formula, symmetry, method, remark, highest zone-center phonon [cm-1]
orthorhombic ordered NaSn0.5Ge0.5Te2, "Fmm2, no. 42", DFT (PBEsol), without LO-TO splitting, 218